Calculated properties

Formula  Space group  Method  Result
CaGa2  R-3m  GGA-PBEsol  unit cell volume (hexagonal axes, Z = 6) 431.4 Å³
PtIn₅  P2₁/m  r²SCAN  cell volume 282.2 Å³; number of atoms in the cell 12
LiInSeS  C2/m  r2SCAN+rVV10  cell volume 1145 Å³; number of atoms in the cell 48
MgVO₂  Fd-3m  r2SCAN+U  conventional cell volume 619.5 Å³; number of formula units Z 16
CaIrCuSi₂  I-4m2  MACE-MPA-0 (machine-learned potential)  unit cell volume (10 atoms) 166.8 Å³
HgZn₃CrCl₈  C2  r2SCAN+U  volume of the unit cell (Z = 2) 645.1 Å³
CsNa₄PbSb  R3m  r²SCAN  volume of the unit cell (hexagonal axes, 21 atoms) 743.2 Å³
TaAu₃Ni  C2/c  PET-OMat-S (machine-learned potential)  unit-cell volume 327.3 Å³; number of atoms in the cell 20; volume per atom 16.37 Å³
CsBiO3  Pm-3m  GGA-PBEsol  cell volume V (5 atoms) 81.51 Å³; volume per atom 16.30 Å³
magnesium silicon nitride  P3m1  MACE-MPA-0 (machine-learned potential)  conventional cell volume 44.13 Å³; number of atoms in the cell 4
RuCo₂NiSi₈  P2/m  MACE-MPA-0 (machine-learned potential)  volume of the unit cell (Z = 1) 163.4 Å³
PbVF₆  P-1  r2SCAN+U  unit cell volume (Z = 1) 120.4 Å³
Sr2Ni2GeP  Pnma  r2SCAN+rVV10  unit cell volume (24 atoms) 506.9 Å³
ZrTi₅N₆  C2/m  PET-OMat-S (machine-learned potential)  volume of the unit cell 241.5 Å³; number of formula units Z 2; volume per atom 10.06 Å³
Pd4InGe  Pnma  r²SCAN  unit cell volume (24 atoms) 385.4 Å³
PbFCl-type samarium oxychloride  -  PET-OMat-S (machine-learned potential)  unit-cell volume 109.0 Å³; number of formula units Z 2
germanium difluoride  Pnma  PBE+D3(BJ)  unit cell volume (12 atoms) 197.0 Å³
Al2SnSe  I-42d  PET-MAD-S 1.6 (machine-learned potential)  volume of the unit cell (16 atoms) 427.5 Å³; volume per atom 26.72 Å³
Sc4InGaN6  C2/m  r²SCAN  cell volume V 270.9 Å³; number of atoms in the cell 24
barium platinate  Cmcm  r²SCAN  cell volume V (20 atoms) 275.5 Å³
NaLaTa₂O₆  Fm-3m  GGA-PBEsol  unit cell volume 508.9 Å³; number of formula units Z 4; volume per atom 12.72 Å³
Zn2BiSb3  P41  r²SCAN  volume of the unit cell (Z = 4) 772.1 Å³
BaCa₂MnPHF₄  R3m  r²SCAN  volume of the unit cell (hexagonal axes) 519.0 Å³; number of formula units Z 3
MgZn3O4  P3m1  GGA-PBE  cell volume V (8 atoms) 98.77 Å³